DFT results

monoclinic dilithium carbonate / r2SCAN / rms displacement at 298 K (O, a): 0.099 Å / rms displacement at 298 K (O, b): 0.093 Å / rms displacement at 298 K (O, c): 0.144 Å
Sr2Mg2Sb3 (C2/m) / r²SCAN+rVV10 / rms displacement at 298 K (Sb, a): 0.103 Å / rms displacement at 298 K (Sb, b): 0.103 Å / rms displacement at 298 K (Sb, c): 0.099 Å
HInO4Se (P-1) / r2SCAN / rms displacement at 298 K (In, a): 0.091 Å / rms displacement at 298 K (In, b): 0.090 Å / rms displacement at 298 K (In, c): 0.091 Å / rms displacement at 298 K (H, a): 0.130 Å / rms displacement at 298 K (H, b): 0.244 Å / rms displacement at 298 K (H, c): 0.229 Å
Ga$_{2}$MnMgO$_{6}$ (R3) / r²SCAN+U / rms displacement at 298 K (O, c): 0.069 Å / rms displacement at 298 K (O, perpendicular to c): 0.064 Å
Ba2CuTeO6 (P-1) / r2SCAN / rms displacement at 298 K (Ba, a): 0.083 Å / rms displacement at 298 K (Ba, b): 0.088 Å / rms displacement at 298 K (Ba, c): 0.097 Å / rms displacement at 298 K (Cu, a): 0.073 Å / rms displacement at 298 K (Cu, b): 0.085 Å / rms displacement at 298 K (Cu, c): 0.069 Å
Al$_{2}$GeBr$_{8}$ (C2/m) / r²SCAN+rVV10 / rms displacement at 298 K (Br, a): 0.184 Å / rms displacement at 298 K (Br, b): 0.217 Å / rms displacement at 298 K (Br, c): 0.185 Å
gypsum (CaSO$_{4}$·2H$_{2}$O) / r²SCAN+rVV10 / rms displacement at 298 K (Ca, a): 0.090 Å / rms displacement at 298 K (Ca, b): 0.107 Å / rms displacement at 298 K (Ca, c): 0.100 Å / rms displacement at 298 K (H, a): 0.224 Å / rms displacement at 298 K (H, b): 0.167 Å / rms displacement at 298 K (H, c): 0.177 Å
ScCuAgF$_{6}$ (C2/c) / r2SCAN / rms displacement at 298 K (Ag, a): 0.152 Å / rms displacement at 298 K (Ag, b): 0.144 Å / rms displacement at 298 K (Ag, c): 0.129 Å / rms displacement at 298 K (Cu, a): 0.121 Å / rms displacement at 298 K (Cu, b): 0.112 Å / rms displacement at 298 K (Cu, c): 0.154 Å